Calculated properties

When Zn2As2O7 (C2/m) is calculated with DFT-PBE, the cell volume V (Z = 2) is 275.7 Å³. When HgPbPt (Imma) is calculated with DFT (LDA), the cell volume V is 255.7 Å³ and the number of formula units Z is 4.